Computed values

r2SCAN+U gives the (110) surface of Ba2Ni3O8 (C2/m) (ending in O over O and Ba, from the bulk band edges) a CBM depth below vacuum of 3.17 eV.
DFT-HSE06 predicts that the (100) surface of double perovskite Sr2AlTaO6 (Fm-3m) (ending in Sr2O2 over AlTaO4, from the bulk band edges) has a CBM depth below vacuum of -0.40 eV.
DFT-r2SCAN gives the (100) surface of tetragonal zinc beryllium sulfide Zn4BeS5 (I-4m2, No. 119) (terminated by Zn4BeS5 over Zn4BeS5, from the bulk band edges) a CBM depth below vacuum of 3.22 eV.
DFT-r2SCAN predicts that the (31-1) surface of monoclinic zinc titanium oxide Zn2Ti3O8 (C2/m, No. 12) (terminated by O over O and Ti, from the bulk band edges) has a CBM depth below vacuum of 4.67 eV.
r2SCAN+U predicts that the (110) surface of monoclinic strontium cobalt ruthenium oxide Sr3CoRuO6 (C2/c, No. 15) (terminated by O over Co, from the bulk band edges) has a CBM depth below vacuum of 2.49 eV.
DFT-HSE06 predicts that the (110) surface of InGa7As8 (F-43m) (ending in Ga4As4 over InGa3As4, from the bulk band edges) has a CBM depth below vacuum of 4.24 eV.
DFT-HSE06 gives the (010) surface of Ge2O3(SO4) (Pmn21) (ending in O (out of 3 O) over S, 2 O (out of 3 O) and O, from the bulk band edges) a CBM depth below vacuum of 5.02 eV.
DFT-HSE06 predicts that the (001) surface of IOF3 (P212121) (ending in F over F and I, from the bulk band edges) has a CBM depth below vacuum of 4.82 eV.
DFT-r2SCAN gives the (12-1) surface of monoclinic Al2MnSe2S2 (C2, No. 5) (terminated by Al2MnSe2S2 over Al2MnSe2S2, from the bulk band edges) a CBM depth below vacuum of 3.91 eV.
DFT-r2SCAN predicts that the (100) surface of orthorhombic aluminum hafnium oxide Al2HfO5 (Cmcm, No. 63) (terminated by Al2HfO5 over Al2HfO5, from the bulk band edges) has a CBM depth below vacuum of 0.60 eV.
HISS predicts that a two-dimensional structure of monoclinic zirconium tin sulfide ZrSnS4 (C2/m, No. 12) (2-layer slab) has a CBM depth below vacuum of 5.21 eV.
DFT-r2SCAN gives the (101) surface of tetragonal intermetallic Ti2Pd2InBi (I-42d, No. 122) (terminated by Pd over TiBi, Pd and TiIn, from the bulk band edges) a CBM depth below vacuum of 3.78 eV.